1. 2H-InSe (No. 194), carbon at an interstitial site: r2SCAN+rVV10, against HSE06's band edges E_C − E_D 1.06 eV, acceptor ionization energy ΔE_A from the valence band edge 0.62 eV, ionization energy of the deepest defect level, measured from the nearer band edge 0.59 eV